r2SCAN meta-GGA predicts that LaSnSi (No. 63) has an elastic modulus c44 of 19.9 GPa, an elastic modulus c55 of 55.4 GPa and an elastic modulus c66 of 53.1 GPa.

r2SCAN+rVV10 gives C5H10Cl2CuN4 (No. 2) an elastic modulus c45 of 1.4 GPa, an elastic modulus c46 of -1.0 GPa and an elastic modulus c56 of 0.8 GPa.

r2SCAN+rVV10 gives Tl2PdCl4 (No. 123) an elastic modulus c11 of 33.5 GPa, an elastic modulus c12 of 7.6 GPa, an elastic modulus c13 of 16.2 GPa, an elastic modulus c33 of 29.3 GPa, an elastic modulus c44 of 10.5 GPa and an elastic modulus c66 of 8.4 GPa.

r2SCAN meta-GGA gives Y2HfO5 (No. 15) an elastic modulus c11 of 271 GPa, an elastic modulus c12 of 130 GPa, an elastic modulus c13 of 117 GPa, an elastic modulus c22 of 261 GPa, an elastic modulus c23 of 79.2 GPa and an elastic modulus c33 of 215 GPa.

r2SCAN+rVV10 and r2SCAN predicts that Ag3CuIn4Te8 (P-4) has an elastic modulus c16 of 0.1 GPa.

r2SCAN+rVV10 gives Ni2FeTe3 (P21/m) an elastic modulus c44 of 24.6 GPa, an elastic modulus c55 of 18.3 GPa, an elastic modulus c66 of 16.4 GPa, an elastic modulus c15 of 5.4 GPa, an elastic modulus c25 of 1.9 GPa and an elastic modulus c35 of 14.9 GPa.

r2SCAN meta-GGA gives Ba2Nb2O7 (No. 12) an elastic modulus c11 of 87.4 GPa, an elastic modulus c12 of 39.0 GPa, an elastic modulus c13 of 47.9 GPa, an elastic modulus c22 of 62.9 GPa, an elastic modulus c23 of 47.3 GPa and an elastic modulus c33 of 65.7 GPa.

r2SCAN meta-GGA predicts that Ni3Co3S8 (No. 166) has an elastic modulus c11 of 212 GPa, an elastic modulus c12 of 90.3 GPa, an elastic modulus c13 of 97.2 GPa, an elastic modulus c33 of 204 GPa, an elastic modulus c44 of 58.4 GPa and an elastic modulus c14 of -5.1 GPa.

r2SCAN meta-GGA predicts that Nb3Rh2Ir3 (No. 47) has an elastic modulus c44 of 157 GPa, an elastic modulus c55 of 140 GPa and an elastic modulus c66 of 151 GPa.

r2SCAN meta-GGA gives ScVFe4 (No. 216) an elastic modulus c11 of 205 GPa, an elastic modulus c12 of 88.6 GPa and an elastic modulus c44 of 89.5 GPa.

r2SCAN meta-GGA predicts that BaCoS2 (P-1) has an elastic modulus c44 of 17.9 GPa, an elastic modulus c55 of 51.6 GPa, an elastic modulus c66 of 21.8 GPa, an elastic modulus c14 of 0.1 GPa, an elastic modulus c15 of -0.3 GPa and an elastic modulus c16 of 0.6 GPa.

r2SCAN+rVV10 predicts that Ba2CeCu2Te5 (No. 12) has an elastic modulus c44 of 19.2 GPa, an elastic modulus c55 of 21.3 GPa, an elastic modulus c66 of 27.0 GPa, an elastic modulus c15 of -0.3 GPa, an elastic modulus c25 of -0.9 GPa and an elastic modulus c35 of -4.6 GPa.